Compound & Symmetry & Functional & Enthalpy of formation [eV atom⁻¹] \\
\hline
rhombohedral MgZn$_{4}$SSe$_{4}$ & R3m & DFT (PBE) & -0.82 \\
monoclinic BaHg$_{2}$Sn$_{2}$ & C2/m & r2SCAN meta-GGA & -0.47 \\
orthorhombic KHgZn & Pnma & r2SCAN meta-GGA & -0.09 \\
Bi(CO3)F & Amm2 & HSE06 hybrid DFT & -1.60 \\
MnFe2Au & Pmma & r2SCAN meta-GGA & -0.04 \\
KMn2AsS & I4mm & r2SCAN meta-GGA & -0.94 \\
hexagonal CrTa$_{3}$Se$_{6}$ & P6$_{3}$22 & DFT (PBE) & -0.76 \\
pyrite iridium ditelluride & - & r2SCAN meta-GGA & -0.25 \\
NaRuO3 & Pnna & r2SCAN meta-GGA & -1.40 \\
monoclinic LiCr$_{2}$Te$_{4}$ & C2/m & DFT (PBE) & -0.38 \\
orthorhombic La$_{2}$PtSi$_{2}$ & Immm & r2SCAN meta-GGA & -1.00 \\
hexagonal CsTl(NO$_{3}$)$_{2}$ & P-6m2 & r2SCAN meta-GGA & -0.79 \\
orthorhombic BaY$_{2}$NiO$_{5}$ & Immm & r2SCAN+U & -3.13 \\
monoclinic Na$_{2}$NiFeO$_{4}$ & C2/m & r2SCAN+U & -1.57 \\
tetragonal uranium oxysulphide & P4/nmm & r2SCAN meta-GGA & -2.80 \\
rhombohedral ZnHfZrN$_{3}$ & R3m & r2SCAN meta-GGA & -1.36 \\